First-principles data

Task: estimate the HSE06 result for Ag$_{2}$CdGeSe$_{3}$Te [Cm] (uniaxially strained by +0.5% along [100]).
Answer: a 8.624 Å, b lattice parameter 8.419 Å, c 7.490 Å, ρ 5.667 g/cm³, mean distance to the closest neighbouring atom 2.516 Å and shortest Ag–neighbor distance in the first coordination shell 2.652 Å